Formula & Symmetry & Case & Theory & Computed bandgap energy [eV] & experiment \\
\hline
As4Se7 & P-1, No. 2 & - & r2SCAN+D3(BJ) & 0.00 & - \\
Co2La3Mg2 & C2/m, No. 12 & - & r2SCAN & 0.00 & - \\
Cs6Sb2Se7 & P21, No. 4 & - & HSE06+D3 & 2.28 & - \\
Co3Mn2O8 & Imm2 & - & r2SCAN+U & 1.72 & - \\
CeLaRb2Te4 & P2/m, No. 10 & - & HSE06 & 2.25 & - \\
AlAsSeZn & R3m, No. 160 & - & HSE06 & 2.42 & - \\
In2N & P-3m1, No. 164 & - & HSE06 & 0.00 & - \\
SeSi2TeZr2 & P4mm, No. 99 & +1% biaxial strain in the (110) plane & HSE06 & 0.00 & - \\
Cs2KO6RbTe2 & P-3m1, No. 164 & - & HSE06 & 4.67 & - \\
Tl3PS4 (thallium tetrathiophosphate) & Pnma, No. 62 & - & HSE06 & 2.63 & band gap 2.2 eV (from P K emission and absorption edges, error 0.3 eV, X-ray emission and absorption) \\
In2O7Ti2 & C2/m, No. 12 & - & r2SCANh & 4.70 & - \\
AuLaSe2 & C2/m, No. 12 & -1% biaxial strain in the (001) plane & optB86b-vdW & 0.87 & - \\